- amorphous Ni60N22Si9W9: DFT-r2SCAN (remark: a learned potential made the glass) density of states at the Fermi level 0.66 per eV per atom, bare Sommerfeld coefficient 1.8 ×10⁻⁴ k_B/K per atom
- Y3Ga3Ge (space group Imm2): DFT-r2SCAN E_hull 54 meV/atom, energy of cohesion 4.33 eV/atom, density of states at the Fermi level 0.45 per eV per atom, unrenormalised electronic heat capacity coefficient 7.42 mJ/(mol K²), ρ 5.80 g/cm3
- SrAg4In8 (space group I4/mmm): DFT-r2SCAN E_hull 28 meV/atom, energy of cohesion 2.67 eV/atom, density of states at the Fermi level 0.30 per eV per atom, unrenormalised electronic heat capacity coefficient 9.2 mJ/(mol K²), ρ 7.97 g/cm3
- Zr2TiIr9 (space group P4/mmm): DFT-r2SCAN E_hull 7 meV/atom, energy of cohesion 7.47 eV/atom, density of states at the Fermi level 0.68 per eV per atom, unrenormalised electronic heat capacity coefficient 19.1 mJ/(mol K²), ρ 17.99 g/cm3, DFT+SOC formation energy -0.780 eV/atom